Calculated properties

GaMoO6Sn in #102, calculated at 300 K
functional: r2SCAN+U
lattice thermal conductivity along the a axis: 14 W m-1 K-1
b-axis lattice thermal conductivity: 14 W m-1 K-1
phonon thermal conductivity parallel to c: 15 W m-1 K-1

PtSnS4 in C2/m, at 600 K
functional: r2SCAN+rVV10
lattice thermal conductivity: 13 W m-1 K-1
lattice contribution to thermal conductivity in the isotopically pure limit: 13 W m-1 K-1
lattice thermal conductivity at a grain size of 100 nm: 7.6 W m-1 K-1
phonon thermal diffusivity D_ph: 6.7 mm²/s
constant-volume volumetric heat capacity ρc_v: 1.92 MJ/(m³ K)
heat-capacity-weighted anharmonic phonon linewidth as a percentage of frequency: 1.5

Cu2O3 in #43, calculated at 300 K
functional: r2SCAN meta-GGA
lattice thermal conductivity: 27 W m-1 K-1
lattice contribution to thermal conductivity in the isotopically pure limit: 28 W m-1 K-1
lattice thermal conductivity at a grain size of 100 nm: 14 W m-1 K-1
phonon thermal diffusivity D_ph: 8.8 mm²/s
constant-volume volumetric heat capacity ρc_v: 3.11 MJ/(m³ K)
heat-capacity-weighted anharmonic phonon linewidth as a percentage of frequency: 0.58

Mg4V2O9 in P-3c1, at 600 K
functional: r2SCAN meta-GGA
lattice thermal conductivity along the a axis: 2.7 W m-1 K-1
b-axis lattice thermal conductivity: 2.7 W m-1 K-1
phonon thermal conductivity parallel to c: 2.9 W m-1 K-1

Br12Ca5Ge in #12, calculated at 300 K
functional: r2SCAN+rVV10
lattice thermal conductivity: 1.6 W m-1 K-1
lattice contribution to thermal conductivity in the isotopically pure limit: 1.7 W m-1 K-1
lattice thermal conductivity at a grain size of 100 nm: 1.3 W m-1 K-1
phonon thermal diffusivity D_ph: 1.3 mm²/s
constant-volume volumetric heat capacity ρc_v: 1.26 MJ/(m³ K)
heat-capacity-weighted anharmonic phonon linewidth as a percentage of frequency: 3.1